With r²SCAN+U, we obtain for gamma-Na2UF6 a mean on-site force constant Φ<sub>ii</sub> of Na of 41 N/m, a mean on-site force constant Φ<sub>ii</sub> of U of 418 N/m and a mean on-site force constant Φ<sub>ii</sub> of F of 95 N/m.